Compound  Space group  Case  Functional  Lowest optical phonon at the zone centre (negative if imaginary) [cm⁻¹]
trigonal Rh2In3  P-3m1  at 8 GPa  r2SCAN  114.1